cubic rubidium borohydride (F-43m, no. 216) by r2SCAN => differential Raman cross-section per unit volume of the most intense peak between 1800 and 2800 cm⁻¹ 196.2 10⁻⁹ per cm and steradian